Computed values

- HfTiS4 [P2/m, No. 10]: r²SCAN+rVV10 rms displacement along one axis at 298 K (Hf) 0.094 Å, rms displacement along one axis at 298 K (Ti) 0.119 Å, rms displacement along one axis at 298 K (S) 0.086 Å